DFT results

With DFT-r2SCAN, we obtain for the a-HfO2–Ir3Rh interface (remark: a learned potential made the glass) a vacuum work function of the separated metal slab of 4.89 eV and a W_sep (unrelaxed) of 1.80 J/m².